Calculated properties

Compound, Space group, Theory, Result
rhombohedral KGdNb6Cl18, R3, r2SCAN+rVV10, "unit-cell volume (hexagonal axes, 78 atoms) 1884 Å³"
orthorhombic BaYO3, Imma, DFT (PBE), unit-cell volume 341.6 Å³; number of atoms in the cell 20